| crystal | method | remark | Allen-Feldman thermal conductivity at 300 K [W/(m K)] | thermal diffusivity at 300 K [mm²/s] |
|---|---|---|---|---|
| glassy SiC1.917N1.25 (ρ = 2.791 g/cm³) | r2SCAN+rVV10 | a learned potential made the glass; this method failed its lab check; its conductivities tend to be low | 1.45 | 0.731 |
| glassy Se-In-Te-As (14 at.% In, 9 at.% Te and 5 at.% As, balance Se) | r2SCAN+rVV10 | a learned potential made the glass; this method failed its lab check; its conductivities tend to be low | 0.156 | 0.116 |
| glassy tin indium gallium aluminum oxide (Sn0.44In0.21Ga0.18Al0.17O1.72) | r2SCAN+rVV10 | a learned potential made the glass; this method failed its lab check; its conductivities tend to be low | 0.790 | 0.321 |
| glassy zirconium niobium germanium tellurium oxide (Zr0.69Nb0.21Ge0.05Te0.05O2.105) | r2SCAN+rVV10 | a learned potential made the glass; this method failed its lab check; its conductivities tend to be low | 0.952 | 0.390 |
| glassy Si39.9O20.4N39.6 | r2SCAN+rVV10 | a learned potential made the glass; this method failed its lab check; its conductivities tend to be low | 1.29 | 0.638 |
| amorphous Zr50Bi40Ti10 oxide | r2SCAN+rVV10 | a learned potential made the glass; this method failed its lab check; its conductivities tend to be low | 0.751 | 0.325 |
| glassy Te-In (19 at.% In, balance Te) | r2SCAN+rVV10 | a learned potential made the glass; this method failed its lab check; its conductivities tend to be low | 0.135 | 0.120 |
| glassy Se-Te-Ga (22 at.% Te and 14 at.% Ga, balance Se) | r2SCAN+rVV10 | a learned potential made the glass; this method failed its lab check; its conductivities tend to be low | 0.147 | 0.113 |
| glassy indium gallium germanium oxide (In0.59Ga0.3Ge0.11O1.555) | r2SCAN+rVV10 | a learned potential made the glass; this method failed its lab check; its conductivities tend to be low | 0.768 | 0.309 |
| glassy Te-Ge-Se (31 at.% Ge and 19 at.% Se, balance Te) | r2SCAN+rVV10 | a learned potential made the glass; this method failed its lab check; its conductivities tend to be low | 0.130 | 0.108 |
| glassy (Hf0.1Te0.9)O2 | r2SCAN+rVV10 | a learned potential made the glass; this method failed its lab check; its conductivities tend to be low | 0.489 | 0.235 |
| glassy SiC0.27N0.081 (ρ = 2.515 g/cm³) | r2SCAN+rVV10 | a learned potential made the glass; this method failed its lab check; its conductivities tend to be low | 0.776 | 0.420 |